Simulation summary

| compound | symmetry | functional | remark | result |
|---|---|---|---|---|
| Hf7TeO16 | C2, no. 5 | DFT-r2SCAN | - | total magnetic moment per formula unit 0.00 μB |
| Fe6AlBiN2 | Fm-3m, no. 225 | DFT-PBE | another spin order may be lower | net magnetic moment 11.60 μB/formula unit |